Computed values

compound  space group  functional  theoretical monolayer bandgap Eg [eV]
TiOS  P21/m  hybrid DFT (HSE06)  1.59
ZrTi3Se8  R-3m  r2SCAN+rVV10  0.00
ScAt3  C2/m  hybrid DFT (HSE06)  2.71
Nb3Br8  R-3m  hybrid DFT (HSE06)  1.20